DFT results

Crystal  Space group  Method  Volume of the unit cell (hexagonal axes, Z = 6) [Å³]  Volume per atom [Å³]
LuInS₃  #148  HSE  690.3  23.01